Calculated properties

AuCu I, ε_[110] = -1%, uniaxial / rVV10+SOC / frequency of the lowest Γ-point optical mode (negative values denote imaginary frequencies) 131.6 1/cm
Rb2BaO2 (space group #14) / hybrid DFT (HSE06) / theoretical smallest direct gap 2.78 eV
W3Te2Se4 (space group #187) / hybrid DFT (HSE06) / theoretical VBM–CBM gap 1.10 eV
Ag2Zn4Al3 (space group P3m1) / DFT (r2SCAN) / lightness (L*) 95 / a* 0.00 / b* value 0.00 / CIE 1976 a,b chroma 1
BaH2 (001) on top of Mg3NF3 (100) / r2SCAN+rVV10 / work per unit area to separate the interface into two free surfaces 0.90 J/m2 / minimum distance across the interface d_min 1.85 Å / interface dipole 0.16 eV
ScNbCr4 (space group #216) / DFT (r2SCAN) / elastic constant C11 128 GPa / elastic constant C12 21.3 GPa / elastic constant C44 66.4 GPa
In2Ga2AlP5 (space group #160) / DFT (r2SCAN) / hole effective mass mh* harmonically averaged over directions 0.256 m₀
NbIr2Te6 (space group #12) / r2SCAN+rVV10 / mean interband ε″ (800–2500 nm) 23
Na3PaGe2S6 (space group #12) / r2SCAN shifted to the HSE06 gap / n(589 nm, E ⊥ ab) 2.51 / refractive index for 589 nm light polarised parallel to the b-axis 2.98 / refractive index at 589 nm for light polarized along a 2.99
Bi2Cu5B4O14 (space group P-1) / r2SCAN+U / occupation n_6s per Bi atom 1.7 / centroid of the occupied Bi 6s PDOS (E_VBM = 0) -8.55 eV / occupation n_6p per Bi atom 1.4 / centroid of the occupied Bi 6p PDOS (E_VBM = 0) -3.57 eV / occupation n_3d per Cu atom 9.2 / centroid of the occupied Cu 3d PDOS (E_VBM = 0) -3.30 eV
half-Heusler MgCuBi (space group F-43m) / DFT (r2SCAN) / zero-point lattice expansion ΔV/V 0.56 % of volume / volume V at room temperature 21.81 Å^3/atom / ρ(300 K) 7.53 g/cc / static bulk modulus B0 64 GPa / B(0 K) 63 GPa / B(300 K) 60 GPa
RbKCuBr4 (space group #11) / r2SCAN+rVV10 / E_f -1.30 eV per atom
LaMg11Ag (space group C2/m), (001) surface, ending in MgAg over 2 Mg and, on the other side, ending in 2 Mg over 2 Mg and LaMg2 / DFT (r2SCAN) / mean surface energy γ 0.93 J/m2 / average tensile surface stress (τ11 + τ22)/2 0.4 N/m
Nb2RhPd (space group #123) / DFT (r2SCAN) / spectral extent of optical hyperbolicity 0.00 eV / mean interband ε″ (800–2500 nm) 44
amorphous Si83Zr17 oxynitride with 76% N / r2SCAN+rVV10 (remark: a learned potential made the glass) / mass density 3.418 g/cc / tensile modulus 185.174 GPa / mean cationic coordination number ⟨CN⟩ 4.288 / average bond length 1.820 Å / ΔE_form -1.585 eV per atom
LiBeBO3 (space group P-1) / hybrid DFT (HSE06) / theoretical VBM–CBM gap 8.23 eV